YRh2 (Fd-3m) by vdW-DF2 → conventional cell volume (Z = 8) 462.7 Å³
cubic perovskite RbPbBr3 by r2SCAN+rVV10 → conventional cell volume 202.2 Å³, number of atoms in the cell 5
tetragonal Cu2S by DFT (r2SCAN) → unit-cell volume 174.7 Å³, number of atoms in the cell 12
MgTiCl6 (R-3) by hybrid DFT (HSE06) → unit cell volume (hexagonal axes, 24 atoms) 549.8 Å³, volume per atom 22.91 Å³